Computed values

Ba4SrFeTa2O12 (space group #8) was studied in r2SCAN+U, where its E_f equals -3.04 eV atom⁻¹.